Computed values

DFT-r2SCAN predicts that Zr2CoRhBi2 (space group Pm) has a ΔE$_{f}$ of -0.62 eV/atom.

DFT-r2SCAN predicts that orthorhombic MoZnCa$_{2}$N$_{4}$ (space group Pmn2$_{1}$) has a ΔE$_{f}$ of -0.89 eV/atom.

DFT-r2SCAN gives BaCaZn2Ge2 (space group P-3m1) (remark: doubtful: it includes the strain energy of another functional's geometry) a ΔE$_{f}$ of -0.60 eV/atom.

DFT-r2SCAN predicts that trigonal TiCu$_{2}$TeS$_{2}$ (space group P-3m1) has a ΔE$_{f}$ of -0.66 eV/atom.

r2SCAN+rVV10 predicts that triclinic InAg$_{2}$SbO$_{6}$ (space group P1) has a ΔE$_{f}$ of -1.04 eV/atom.

DFT-r2SCAN predicts that AgZn2F6 (space group C2/m) has a ΔE$_{f}$ of -2.13 eV/atom.

r2SCAN+rVV10 gives tetragonal Ti$_{2}$Na$_{2}$Sb$_{2}$O (space group I4/mmm) a ΔE$_{f}$ of -1.26 eV/atom.

OFR2 predicts that rhombohedral GaCr$_{2}$C (space group R3m) has a ΔE$_{f}$ of -0.13 eV/atom.

DFT-PBEsol predicts that GaAlBAs3 (space group Cm) has a ΔE$_{f}$ of -0.14 eV/atom.

DFT-r2SCAN gives TiTcPtGa (space group F-43m) a ΔE$_{f}$ of -0.76 eV/atom.

DFT-PBEsol predicts that Zn3Hg5Se4Te4 (space group Cm) (P1 order with 58% unlike pairs) has a ΔE$_{f}$ of -0.27 eV/atom.

r2SCAN+rVV10 gives tetragonal RaSeS$_{2}$ (space group P-42$_{1}$m) a ΔE$_{f}$ of -1.26 eV/atom.

r2SCAN+rVV10 predicts that trigonal Be$_{2}$Zn$_{2}$MgTe$_{5}$ (space group P-3m1) has a ΔE$_{f}$ of -0.39 eV/atom.

DFT-r2SCAN predicts that rhombohedral Ga$_{2}$Zn$_{3}$Se$_{6}$ (space group R3) has a ΔE$_{f}$ of -0.78 eV/atom.

r2SCAN+U gives rhombohedral Ni$_{8}$HgO$_{9}$ (space group R-3m) a ΔE$_{f}$ of -1.14 eV/atom.

DFT-r2SCAN gives orthorhombic WV$_{12}$Si$_{3}$ (space group Pmmm) a ΔE$_{f}$ of -0.38 eV/atom.

AM05 gives Hg3Al3Sb3SO2 (space group Cm) (remark: doubtful: it includes the strain energy of another functional's geometry) a ΔE$_{f}$ of -0.39 eV/atom.

DFT-r2SCAN gives triclinic NbTa$_{9}$CoCa$_{8}$Tl$_{3}$RbSbO$_{39}$ (space group P1) a ΔE$_{f}$ of -2.88 eV/atom.

DFT (LDA) predicts that hexagonal Mg$_{3}$Pd$_{2}$Sc$_{3}$Si (space group P-62m) has a ΔE$_{f}$ of -0.54 eV/atom.

r2SCAN+rVV10 gives triclinic AlCaC$_{2}$ (space group P-1) a ΔE$_{f}$ of -0.26 eV/atom.

DFT-r2SCAN predicts that orthorhombic Au$_{4}$Pd$_{4}$NiTa (space group Amm2) has a ΔE$_{f}$ of -0.22 eV/atom.

DFT-r2SCAN predicts that tetragonal Nb$_{2}$WTaSi$_{4}$Sb$_{4}$ (space group I4mm) has a ΔE$_{f}$ of -0.28 eV/atom.

DFT-r2SCAN gives tetragonal Al$_{3}$SrGe (space group I4mm) a ΔE$_{f}$ of -0.30 eV/atom.

r2SCAN+rVV10 predicts that triclinic C$_{16}$H$_{14}$O$_{2}$S (space group P-1) has a ΔE$_{f}$ of -0.09 eV/atom.